With r²SCAN, we obtain for Y$_{4}$Zn$_{2}$In$_{5}$ (P2/m) a cell volume of 269.7 Å³ and a number of atoms in the cell of 11.
Calculations on Th3Au4 (R-3) with r²SCAN yield a cell volume (hexagonal axes) of 1037 Å³ and a number of atoms in the cell of 42.